Simulation summary

orthorhombic MoNbO5 (Amm2) was studied in PET-OMat-S (machine-learned potential), where its cell volume V (14 atoms) equals 197.3 Å³ and its volume per atom equals 14.09 Å³.
cubic CuPt (Pm-3m) was studied in LAK, where its cell volume V (2 atoms) equals 28.16 Å³.
Within DFT (PBE), C15 Mn2Zr (Fd-3m) is found to have a conventional cell volume of 345.5 Å³, a number of formula units Z of 8 and a volume per atom of 14.40 Å³.
Within DFT (PBEsol), trigonal Mn2CaSb2 (P-3m1) (remark: not the ground state) is found to have a unit cell volume of 114.6 Å³ and a number of formula units Z of 1.
triclinic Re(NH3)2O(OH)2·2H2O (P-1) was studied in r2SCAN+rVV10, where its unit cell volume equals 314.0 Å³ and its number of formula units Z equals 2.
Within PET-OMAD-S (machine-learned potential), rhombohedral CdHf2C (R3m) is found to have a unit cell volume (hexagonal axes, 12 atoms) of 205.9 Å³.
hexagonal Ni6Fe3BaP5 (P63/mmc) was studied in DFT (PBE), where its volume of the conventional unit cell (30 atoms) equals 394.5 Å³.
cubic AlFe3H (Pm-3m) was studied in DFT (LDA), where its unit cell volume (5 atoms) equals 46.33 Å³.
Within SevenNet-0 (machine-learned potential), rhombohedral ZnNiIrSr (R3m) is found to have a unit-cell volume (hexagonal axes) of 243.3 Å³, a number of formula units Z of 3 and a volume per atom of 20.27 Å³.
trigonal ReSnCl6 (P-31c) was studied in r2SCAN+rVV10, where its unit cell volume equals 453.1 Å³ and its number of formula units Z equals 2.
tetragonal Sn8AuCuNi2 (I4/mmm) was studied in DFT (r2SCAN), where its unit cell volume (Z = 2) equals 525.6 Å³ and its volume per atom equals 21.90 Å³.
tetragonal Rb3CsH4 (I4/mmm) was studied in r2SCAN+rVV10, where its conventional cell volume equals 441.9 Å³, its number of formula units Z equals 2 and its volume per atom equals 27.62 Å³.